Calculated properties

PdTl2Pb in I4/mcm, no. 140
functional: r2SCAN+rVV10
magnetic moment per formula unit: 0.00 μB

Co4Ni3 in P6_3/m, no. 176
functional: r2SCAN+rVV10
net magnetic moment: 9.44 μB/formula unit

SmN in Fm-3m
functional: r²SCAN
remark: other calculations of this phase find no net moment
net magnetic moment per f.u.: 5.0 Bohr magnetons

CaMg26O27 in Fm-3m, no. 225
functional: r2SCAN+rVV10
magnetic moment: 0.00 μB per formula unit